[r2SCAN+rVV10 with HSE06 band edges] P-3m1 Cs2PtC2(10-10) on R-3c InF3(01-12): barrier height for holes going from Cs2PtC2 to InF3 = 6.53 eV, barrier height for electrons going from InF3 to Cs2PtC2 = 1.61 eV
[r2SCAN+rVV10 with HSE06 band edges] rhombohedral Ga3PO7 (11-20)/trirutile MgSb2O6 (001) interface: barrier height for holes going from Ga3PO7 to MgSb2O6 = -1.11 eV, barrier height for electrons going from MgSb2O6 to Ga3PO7 = 1.08 eV
[r2SCAN+rVV10 with HSE06 band edges] hexagonal BeO (10-10)/rhombohedral RhF3 (11-20) interface: barrier height for holes going from BeO to RhF3 = -0.83 eV, barrier height for electrons going from RhF3 to BeO = 5.56 eV
[r2SCAN+rVV10 with HSE06 band edges] Fm-3m NaCl(100) on Fm-3m CeO2(110), fit 2: barrier height for holes going from NaCl to CeO2 = -1.09 eV, barrier height for electrons going from CeO2 to NaCl = 2.12 eV
[r2SCAN+rVV10 with HSE06 band edges] cubic PbTe (110)/tetragonal PbTiO3 (100) interface: barrier height for holes going from PbTe to PbTiO3 = 1.82 eV, barrier height for electrons going from PbTiO3 to PbTe = -0.647 eV
[HSE06] cubic AlAs (110)/tetragonal ZnSiAs2 (110) interface, coincidence cell 3 (remark: this method missed its lab check): barrier height for holes going from AlAs to ZnSiAs2 = -0.28 eV, barrier height for electrons going from ZnSiAs2 to AlAs = 0.00 eV
[r2SCAN+rVV10 with HSE06 band edges] cubic PbTe (110)/tetragonal Si3Ge (112) [diamond structure (110)] interface: barrier height for holes going from PbTe to Si3Ge = -0.165 eV, barrier height for electrons going from Si3Ge to PbTe = -0.605 eV
[HSE06] tetragonal CdZnTe2 (100) [zincblende (110)]/cubic InAs (110) interface (remark: not checked against measurements): barrier height for holes going from CdZnTe2 to InAs = -0.06 eV, barrier height for electrons going from InAs to CdZnTe2 = 1.19 eV
[r2SCAN+rVV10 with HSE06 band edges] enargite-type Cu3PSe4 (010)/trigonal CaMg2As2 (0001) interface: barrier height for holes going from Cu3PSe4 to CaMg2As2 = -0.610 eV, barrier height for electrons going from CaMg2As2 to Cu3PSe4 = -1.38 eV
[r2SCAN+rVV10 with HSE06 band edges] cubic BeSe (110)/hexagonal ZnO (11-20) interface: barrier height for holes going from BeSe to ZnO = 1.60 eV, barrier height for electrons going from ZnO to BeSe = 2.42 eV
[r2SCAN+rVV10 with HSE06 band edges] tetragonal ZnSnAs2 (110)/tetragonal AlGaAs2 (100) [zincblende (110)] interface (remark: not checked against measurements): barrier height for holes going from ZnSnAs2 to AlGaAs2 = 0.38 eV, barrier height for electrons going from AlGaAs2 to ZnSnAs2 = -0.73 eV
[r2SCAN+rVV10 with HSE06 band edges] I-43d Bi4Si3O12(110) on I23 Bi12GeO20(110): barrier height for holes going from Bi4Si3O12 to Bi12GeO20 = -0.580 eV, barrier height for electrons going from Bi12GeO20 to Bi4Si3O12 = 0.883 eV
[r2SCAN+rVV10 with HSE06 band edges] monoclinic V2O5 (001)/β-Zr2N2S (0001) interface: barrier height for holes going from V2O5 to Zr2N2S = -2.31 eV, barrier height for electrons going from Zr2N2S to V2O5 = -0.906 eV
[r2SCAN+rVV10 with HSE06 band edges] P42/nmc ZrO2(101) on R3m Sb2TeSe2(0001): barrier height for holes going from ZrO2 to Sb2TeSe2 = -3.32 eV, barrier height for electrons going from Sb2TeSe2 to ZrO2 = 1.86 eV
[r2SCAN+rVV10 with HSE06 band edges] tetragonal BaSrTi2O6 (110) [perovskite (100)]/tetragonal XeF2 (101) interface: barrier height for holes going from BaSrTi2O6 to XeF2 = 2.09 eV, barrier height for electrons going from XeF2 to BaSrTi2O6 = 1.52 eV
[r2SCAN+rVV10 with HSE06 band edges] cubic ScNiSb (110)/cubic La2Hf2O7 (110) interface: barrier height for holes going from ScNiSb to La2Hf2O7 = 3.94 eV, barrier height for electrons going from La2Hf2O7 to ScNiSb = -1.61 eV
[r2SCAN+rVV10 with HSE06 band edges] rhombohedral Ba3Nb2O8 (0001)/orthorhombic Zn2SnO4 (101) [spinel (111)] interface: barrier height for holes going from Ba3Nb2O8 to Zn2SnO4 = -1.57 eV, barrier height for electrons going from Zn2SnO4 to Ba3Nb2O8 = 1.80 eV
[r2SCAN+rVV10 with HSE06 band edges] Pa-3 MgSe2(100) on F-43m YNiBi(100): barrier height for holes going from MgSe2 to YNiBi = -1.48 eV, barrier height for electrons going from YNiBi to MgSe2 = 0.97 eV
[r2SCAN+rVV10 with HSE06 band edges] orthorhombic Sr2PdO3 (001)/cubic CdS (110) interface: barrier height for holes going from Sr2PdO3 to CdS = 0.59 eV, barrier height for electrons going from CdS to Sr2PdO3 = 0.51 eV
[r2SCAN+rVV10 with HSE06 band edges] Fm-3m PbTe(100) on P-31m SrSb2O6(10-12): barrier height for holes going from PbTe to SrSb2O6 = 3.28 eV, barrier height for electrons going from SrSb2O6 to PbTe = -1.19 eV
[r2SCAN+rVV10 with HSE06 band edges] rhombohedral Ga2O3 (0001)/aragonite-type LaBO3 (100) interface: barrier height for holes going from Ga2O3 to LaBO3 = -0.20 eV, barrier height for electrons going from LaBO3 to Ga2O3 = -2.30 eV
[r2SCAN+rVV10 with HSE06 band edges] P4/nmm LaSF(001) on Fm-3m NaCl(100), fit 2: barrier height for holes going from LaSF to NaCl = 0.900 eV, barrier height for electrons going from NaCl to LaSF = -3.43 eV
[r2SCAN+rVV10 with HSE06 band edges] tetragonal AlGaAs2 (100) [zincblende (110)]/orthorhombic P2O5 (100) interface: barrier height for holes going from AlGaAs2 to P2O5 = 4.26 eV, barrier height for electrons going from P2O5 to AlGaAs2 = -1.60 eV
[r2SCAN+rVV10 with HSE06 band edges] cubic Cu3VS4 (110)/rhombohedral MgPdF6 (01-12) interface: barrier height for holes going from Cu3VS4 to MgPdF6 = 3.01 eV, barrier height for electrons going from MgPdF6 to Cu3VS4 = 0.78 eV